Simulation summary

- AgNa₂PSe₄ (I4̄): r2SCAN+rVV10 energy above hull (E_hull) 35 meV per atom, crystal binding energy relative to isolated atoms 3.10 eV per atom, calculated density 4.17 g/cm³
- C₂HO₂Br₃ (C2/c): r2SCAN+rVV10 energy above hull (E_hull) 170 meV per atom, crystal binding energy relative to isolated atoms 3.92 eV per atom, calculated density 3.28 g/cm³